PBEsol run on Bi2In2Sn (C2/m, monoclinic), +1% isotropic strain within the (100) plane finished: lowest ω_opt(Γ) (< 0 if imaginary) = 19.66 1/cm
r2SCAN run on ordered ZrTiGe0.5Si0.5 (P4mm, tetragonal), ε_biax = +2% in the (001) plane, all other strains zero finished: lowest ω_opt(Γ) (< 0 if imaginary) = 125.2 1/cm